| Crystal | Space group | System | Functional | Result |
|---|---|---|---|---|
| S5 Sc6 Si1 | C2/m, #12 | - | r2SCAN meta-GGA | line resistivity at 8 nm linewidth and 300 K (square cross-section, r2SCAN with any spin-orbit coupling correction) 41.6 μΩ·cm; r2SCAN Drude scattering time τ of electrons at 300 K, including any SOC correction 9.5 fs; phonon-limited resistivity at 77 K from the Ziman formula (r2SCAN, including any spin-orbit correction) 2.65 μΩ·cm; plasma frequency (r2SCAN, with any SOC correction) 4.63 eV; r2SCAN phonon-limited temperature coefficient of resistivity α at 300 K with any correction for spin-orbit coupling 0.385 % per K; resistivity anisotropy ρ_max/ρ_min (r2SCAN, with any spin-orbit correction) 1.22 |
| Mg1 Ru2 Si2 | I4/mmm, #139 | - | r2SCAN meta-GGA | line resistivity at 8 nm linewidth and 300 K (square cross-section, r2SCAN with any spin-orbit coupling correction) 45.6 μΩ·cm; r2SCAN Drude scattering time τ of electrons at 300 K, including any SOC correction 37.6 fs; phonon-limited resistivity at 77 K from the Ziman formula (r2SCAN, including any spin-orbit correction) 2.00 μΩ·cm; plasma frequency (r2SCAN, with any SOC correction) 3.00 eV; r2SCAN phonon-limited temperature coefficient of resistivity α at 300 K with any correction for spin-orbit coupling 0.380 % per K; maximum-to-minimum directional resistivity ratio 1.84 |
| B1 Be1 Zr1 | P6_3/mmc, #194 | spin-orbit: if heavy | r2SCAN meta-GGA | line resistivity at 8 nm linewidth and 300 K (square cross-section, r2SCAN with any spin-orbit coupling correction) 24.5 μΩ·cm |
| As1 S3 Sc6 | P2_1/m, #11 | - | r2SCAN meta-GGA | line resistivity at 8 nm linewidth and 300 K (square cross-section, r2SCAN with any spin-orbit coupling correction) 158.9 μΩ·cm; r2SCAN Drude scattering time τ of electrons at 300 K, including any SOC correction 11.4 fs; phonon-limited resistivity at 77 K from the Ziman formula (r2SCAN, including any spin-orbit correction) 20.76 μΩ·cm; plasma frequency (r2SCAN, with any SOC correction) 1.70 eV; phonon-limited (1/ρ)(dρ/dT) at T = 300 K 0.374 % per K; resistivity anisotropy ρ_max/ρ_min (r2SCAN, with any spin-orbit correction) 1.41 |